Simulation summary

Ca2CoAl4Ge2 [I4/mmm, no. 139]; r²SCAN; median phonon energy weighted by contribution to the resistivity at 77 K: 18 meV
Nb2AuSn [I4/mmm, no. 139]; PBEsol with spin–orbit coupling; median phonon energy weighted by contribution to the resistivity at 77 K: 13 meV
BaZnGa6 [P4/mmm, no. 123]; r²SCAN; median phonon energy weighted by contribution to the resistivity at 77 K: 8.7 meV
DyNi4B [P6/mmm]; r²SCAN; median phonon energy weighted by contribution to the resistivity at 77 K: 14 meV
YZn5 [P6/mmm]; r²SCAN; median phonon energy weighted by contribution to the resistivity at 77 K: 11 meV
La3SnTe2 [Immm, no. 71]; r²SCAN; median phonon energy weighted by contribution to the resistivity at 77 K: 13 meV
TaMoC [P4/nmm, no. 129]; r²SCAN; median phonon energy weighted by contribution to the resistivity at 77 K: 12 meV